Simulation summary

Zr6C3O2 in C2/m; phonons alone in r2SCAN, at 300 K; mean free path of electrons at 300 K in r2SCAN 7.4 nm
Hf2CN in R-3m; phonons alone in r2SCAN, at 300 K; mean free path of electrons at 300 K in r2SCAN 9.9 nm
Ca3InN in Pm-3m; phonons alone in r2SCAN, at 300 K; mean free path of electrons at 300 K in r2SCAN 6.4 nm